β-Li₃N [No. 194] was studied in BLYP, where its cell volume (8 atoms) equals 72.94 Å³ and its volume per atom equals 9.117 Å³.
Si3GeSn2 [Imm2] was studied in PET-OMat-S (machine-learned potential), where its volume of the conventional unit cell (Z = 2) equals 309.1 Å³ and its volume per atom equals 25.76 Å³.
Within GGA-PBEsol, Ta₃Ti₃C₄Si₂ [No. 156] is found to have a unit cell volume of 146.7 Å³ and a number of formula units Z of 1.
Within vdW-DF-cx, α-MoTe₂ is found to have a volume of the conventional unit cell (Z = 2) of 148.0 Å³.